DyCo4B (No. 191); r2SCAN meta-GGA; ρλ along the worst axis: 17.7 ×10⁻¹⁶ Ω m²; transport spin polarisation: 42 %